First-principles data

[DFT-r2SCAN] Ga5 Np1 Pt1 in P4/mmm, tetragonal: mean Np Bader volume = 20.3 Å3, mean Pt Bader volume = 22.9 Å3, mean Ga Bader volume = 17.2 Å3
[r²SCAN+rVV10] Bi2 K1 Pd2 in C2/m, monoclinic: mean K Bader volume = 20.9 Å3, mean Pd Bader volume = 23.8 Å3, mean Bi Bader volume = 31.9 Å3
[DFT-r2SCAN] La2 Mn1 P4 Pd3 in P-4m2, tetragonal: mean La Bader volume = 20.8 Å3, mean Mn Bader volume = 12.8 Å3, mean Pd Bader volume = 17.6 Å3, mean P Bader volume = 18.6 Å3
[DFT-r2SCAN] Ag4 In3 Sc2 in P-3m1, trigonal: mean Sc Bader volume = 12.1 Å3, mean Ag Bader volume = 22.0 Å3, mean In Bader volume = 22.2 Å3
[DFT-r2SCAN] LS2 in Pbcn, orthorhombic: mean Li Bader volume = 3.1 Å3, mean Si Bader volume = 2.8 Å3, mean O Bader volume = 17.5 Å3
[DFT-r2SCAN] Ta4C2AsP in P-6m2: mean Ta Bader volume = 12.2 Å3, mean C Bader volume = 11.7 Å3, mean As Bader volume = 20.0 Å3, mean P Bader volume = 18.4 Å3
[DFT-r2SCAN] Al9 Co2 Sr1 in I4_1/amd, tetragonal: mean Sr Bader volume = 18.1 Å3, mean Co Bader volume = 26.6 Å3, mean Al Bader volume = 13.5 Å3
[DFT-r2SCAN] ordered Hf0.5Ti0.5Ag in P4mm, tetragonal: mean Hf Bader volume = 19.0 Å3, mean Ti Bader volume = 13.3 Å3, mean Ag Bader volume = 20.2 Å3